Simulation summary

WAg₈ intermetallic [I4/mmm] was studied in GGA-PBEsol, where its cell volume equals 299.8 Å³ and its number of formula units Z equals 2. Within GGA-PBEsol, Sr2Zn2In5Ga [Amm2] is found to have a conventional cell volume (20 atoms) of 486.2 Å³. Nb4S3Se4Te [P3m1] was studied in optB88-vdW, where its conventional cell volume equals 271.4 Å³, its number of formula units Z equals 1 and its volume per atom equals 22.61 Å³. Ge3Si [R3m] was studied in SevenNet-l3i5 (machine-learned potential), where its volume of the conventional unit cell (hexagonal axes, 12 atoms) equals 273.4 Å³ and its volume per atom equals 22.78 Å³.